First-principles data

Sr2Ti7O16 in R-3; r2SCAN; calculated E<sub>g</sub> 2.97 eV
Pd2CuAl in I4/mmm; r2SCAN; ε<sub>2</sub>^inter(0.5 eV) 18; ε<sub>2</sub>^inter(0.75 eV) 14; ε<sub>2</sub>^inter(1 eV) 14; ε<sub>2</sub>^inter(1.25 eV) 13; ε<sub>2</sub>^inter(1.5 eV) 13; ε<sub>2</sub>^inter(2 eV) 14
LaPdZnAl2 in Imm2; r2SCAN; ε<sub>2</sub>^inter(0.5 eV) 60; ε<sub>2</sub>^inter(0.75 eV) 53; ε<sub>2</sub>^inter(1 eV) 45; ε<sub>2</sub>^inter(1.25 eV) 27; ε<sub>2</sub>^inter(1.5 eV) 21; ε<sub>2</sub>^inter(2 eV) 15
BiOCl (001)/MgGeP<sub>2</sub> (001), fit 2; r²SCAN+rVV10; work of separation per unit area 0.582 J m-2; shortest nearest-neighbour distance across the interface 2.50 Å; interfacial dipole energy 0.354 eV
CuLaBaTe<sub>2</sub>Se in No. 63; r²SCAN+rVV10; ratio of bulk modulus to shear modulus 1.74; longitudinal wave velocity 3.59 km s⁻¹; shear wave velocity 2.04 km s⁻¹; mean sound speed 2.27 km s⁻¹; Debye temperature 216 K; minimum lattice thermal conductivity κ<sub>min</sub> 0.44 W/m-K
AlIn<sub>4</sub>N<sub>5</sub> (100) surface in No. 119, 5.1-Å-thick slab; TASK (remark: doubtful: the cells may differ in a second way, such as a distortion that only some of them made, so their differences needn't come from the stated change); E<sub>vac</sub> − E<sub>VBM</sub> 4.88 eV
Bi<sub>2</sub>InK<sub>2</sub>Cs in No. 72; r²SCAN+rVV10; energy above the convex hull 45 meV/atom; cohesive energy of the solid 2.21 eV per atom; D<sub>calc</sub> 4.61 g/cm3; ΔH<sub>f</sub> (incl. SOC) -0.476 eV per atom
VBi<sub>25</sub>O<sub>40</sub> in No. 5; r2SCAN; electron effective mass m* along a direction tilted 10° from the reciprocal axis a* 0.70 m_e; m<sub>e</sub>* (10° from [001]) 0.73 m_e; conduction-band effective mass along b 0.75 m_e
CuP<sub>3</sub>O<sub>8</sub> in No. 12; r2SCAN; formation enthalpy -1.90 eV per atom
MoHf<sub>4</sub>C<sub>3</sub>N<sub>2</sub> in No. 166; r2SCAN; minimum hafnium–carbon bond distance d<sub>min</sub> 2.23 Å; minimum molybdenum–carbon bond distance d<sub>min</sub> 2.24 Å; minimum hafnium–nitrogen bond distance d<sub>min</sub> 2.31 Å
CrGaSe<sub>3</sub> in No. 62; r2SCAN; elastic stiffness constant C<sub>11</sub> 46.1 GPa; elastic stiffness constant C<sub>12</sub> 17.5 GPa; elastic stiffness constant C<sub>13</sub> 29.3 GPa; elastic stiffness constant C<sub>22</sub> 107 GPa; elastic stiffness constant C<sub>23</sub> 14.1 GPa; elastic stiffness constant C<sub>33</sub> 55.2 GPa
V<sub>3</sub>Mg<sub>2</sub>NaO<sub>10</sub> in No. 2; r2SCAN; elastic stiffness constant C<sub>44</sub> 33.2 GPa; elastic stiffness constant C<sub>55</sub> 34.3 GPa; elastic stiffness constant C<sub>66</sub> 33.0 GPa; elastic stiffness constant C<sub>14</sub> 3.2 GPa; elastic stiffness constant C<sub>15</sub> -4.5 GPa; elastic stiffness constant C<sub>16</sub> -5.7 GPa
IrMnCrV in No. 216, Mössbauer hyperfine parameters of 193Ir; r2SCAN; Ir isomer shift relative to Ir metal 1.33 mm/s; ΔE<sub>Q</sub>(Ir) 0.00 mm/s
Sn<sub>3</sub>Ge<sub>5</sub>Si<sub>6</sub> in No. 1, Ga substitutional on Sn (next to 1 Ge, 1 Si and 2 Sn), 1 out of 6; HSE06; calculated E<sub>LUMO</sub> − E<sub>HOMO</sub> 0.000 eV
Sn<sub>3</sub>Rh<sub>2</sub>CoMg<sub>3</sub> in No. 189; r2SCAN; unsigned quadrupole coupling constant (QCC) of Co 88.5 MHz; highest Co NQR frequency 19.0 MHz; principal component of the electric field gradient at the rhodium site 1.25 ×10²¹ V/m²; EFG asymmetry (Rh) 0.00; principal component of the electric field gradient at the tin site 11.9 ×10²¹ V/m²; EFG asymmetry (Sn) 0.66
BiIn<sub>4</sub>Ag in No. 12; r2SCAN; volume 26.5 A^3/atom
Li3Fe2CrO6 in C2/m; r2SCAN; volume 8.9 A^3/atom
SnAu<sub>3</sub>Sb<sub>2</sub> (101) surface in No. 139, terminated by Sb over Au; r2SCAN; work function φ 4.66 eV
Zn<sub>2</sub>YLaAs<sub>2</sub>O<sub>2</sub> in No. 99, calculated at 300 K; r2SCAN; median speed of the phonons responsible for heat conduction along the easiest heat-flow direction 1.8 km s⁻¹; median τ<sub>ph</sub> (heat carriers, highest-κ direction) 6.7 ps
SnCrAgS<sub>3</sub> in No. 63; HSE06; calculated E<sub>g</sub> 1.04 eV
AgGaTe<sub>2</sub> (110)/BaF<sub>2</sub> (110) heterostructure; r²SCAN+rVV10 with HSE06 band edges; band offset VBM(AgGaTe<sub>2</sub>) − VBM(BaF<sub>2</sub>) 4.92 eV; band offset CBM(AgGaTe<sub>2</sub>) − CBM(BaF<sub>2</sub>) -2.86 eV
VPd5Zn4 in P4/mmm; r2SCAN; N(E<sub>F</sub>) 0.31 per eV per atom
Al<sub>2</sub>Fe<sub>3</sub>Si<sub>3</sub> in No. 2, vacant Si site, 2i site, fractional coordinates 0.28, 0.04, 0.53, growth regime where this defect forms most readily; r²SCAN with HSE06 band edges (remark: further charges may be stable); formation energy with the Fermi level at midgap 0.97 eV
RuCrV<sub>2</sub> in No. 123; r2SCAN; real part of the dielectric constant at a wavelength of 633 nm 21; dielectric loss factor ε″ at 633 nm wavelength 37
AlCo<sub>2</sub>Mo<sub>2</sub> in No. 71, fixed Ti<sub>2</sub>Co<sub>2</sub>Al cell; vdW-DF3-opt1; near-Fermi-level density of states (DOS, window half-width ≈ 0.2 eV) 1.024 states/eV per atom
C<sub>13</sub>H<sub>11</sub>NSSe in No. 2; HSE06; calculated E<sub>g</sub> 3.02 eV
ZrHg3 in Pm-3m; r2SCAN; net magnetization 0.00 Bohr magnetons per atom
Y<sub>8</sub>NTe<sub>3</sub>S<sub>3</sub> in No. 166; r²SCAN+rVV10; σ<sub>abs</sub>/V for a small spherical nanoparticle in water at λ = 400–700 nm 28 μm²/μm³; σ<sub>abs</sub>/V for a small spherical nanoparticle in water at λ = 700–1350 nm 7.2 μm²/μm³
NbAs (101)/ThSiO<sub>4</sub> (100) interface; r²SCAN+rVV10 with HSE06 band edges (remark: this method failed a lab check: a barrier's change between two metals on one substrate); electron barrier height 2.30 eV; hole barrier height 4.51 eV
C<sub>22</sub>H<sub>18</sub>F<sub>4</sub>I<sub>2</sub>N<sub>2</sub>S<sub>2</sub> in No. 2; r²SCAN+rVV10; energy above the convex hull 266 meV/atom; cohesive energy of the solid 4.84 eV per atom; D<sub>calc</sub> 2.05 g/cm3; ΔH<sub>f</sub> (incl. SOC) -0.167 eV per atom
SnAu<sub>7</sub>Sr<sub>2</sub> in No. 115; r2SCAN; bare plasma frequency ω<sub>pl</sub> 4.30 eV; rms electron group velocity at E<sub>F</sub> 7.84 ×10⁵ m/s; ρ<sub>0λ</sub> product 21.7 ×10⁻¹⁶ Ω m²; minimum plasma frequency 3.33 eV; plasma frequency along the direction where it is highest 4.70 eV; ρλ product along the best axis 18.1 ×10⁻¹⁶ Ω m²
Ga<sub>3</sub>AuLa in No. 107; r2SCAN; product of resistivity and electron mean free path along the least favourable axis 23.9 ×10⁻¹⁶ Ω m²